We ran HSE06 with spin–orbit coupling on holes in AgF₅Mg₂ (Cmcm) and found that its Seebeck coefficient at 900 K and a carrier concentration of 1e+18 cm⁻³ is 823 μV K⁻¹, its Seebeck coefficient at 900 K and a carrier concentration of 1e+19 cm⁻³ is 624 μV K⁻¹, its Seebeck coefficient at 900 K and a carrier concentration of 1e+20 cm⁻³ is 426 μV K⁻¹ and its Seebeck coefficient at 900 K and a carrier concentration of 1e+21 cm⁻³ is 226 μV K⁻¹. When holes in ordered W₀.₇₅Mo₀.₂₅Te₀.₅Se₁.₅ (P6̄m2) is calculated with r²SCAN with spin–orbit coupling (remark: The undoped crystal's own electrons and holes change the coefficient by 10 μV/K or more up to 10¹⁸ per cm³ at 600 K and up to 10¹⁹ at 900 K, and the second set's often at heavier doping and lower temperature too. Those values, of which some even have their sign reversed, hang on the gap, and on giving electrons and holes the same relaxation time. r2SCAN usually makes a gap too narrow. HSE06 gives these bands a gap of 1.08 eV), the Seebeck coefficient at 900 K and a carrier concentration of 1e+18 cm⁻³ is -170 μV K⁻¹, the Seebeck coefficient at 900 K and a carrier concentration of 1e+19 cm⁻³ is 349 μV K⁻¹, the Seebeck coefficient at 900 K and a carrier concentration of 1e+20 cm⁻³ is 296 μV K⁻¹ and the Seebeck coefficient at 900 K and a carrier concentration of 1e+21 cm⁻³ is 114 μV K⁻¹. We ran r²SCAN with spin–orbit coupling on holes in Cu₂HgSSiTe₃ (Cm) (remark: The undoped crystal's own electrons and holes change the coefficient by 10 μV/K or more up to 10¹⁸ per cm³ at 300 K, up to 10¹⁹ at 600 K and up to 10²⁰ at 900 K, and the second set's often at heavier doping and lower temperature too. Those values, of which some even have their sign reversed, hang on the gap, and on giving electrons and holes the same relaxation time. r2SCAN usually makes a gap too narrow. HSE06 gives these bands a gap of 0.70 eV) and found that its Seebeck coefficient at 900 K and a carrier concentration of 1e+18 cm⁻³ is -63 μV K⁻¹, its Seebeck coefficient at 900 K and a carrier concentration of 1e+19 cm⁻³ is 44 μV K⁻¹, its Seebeck coefficient at 900 K and a carrier concentration of 1e+20 cm⁻³ is 229 μV K⁻¹ and its Seebeck coefficient at 900 K and a carrier concentration of 1e+21 cm⁻³ is 125 μV K⁻¹. We ran HSE06 with spin–orbit coupling on holes in As₂BaO₈Si (C2/m) and found that its Seebeck coefficient at 900 K and a carrier concentration of 1e+18 cm⁻³ is 790 μV K⁻¹, its Seebeck coefficient at 900 K and a carrier concentration of 1e+19 cm⁻³ is 592 μV K⁻¹, its Seebeck coefficient at 900 K and a carrier concentration of 1e+20 cm⁻³ is 393 μV K⁻¹ and its Seebeck coefficient at 900 K and a carrier concentration of 1e+21 cm⁻³ is 194 μV K⁻¹.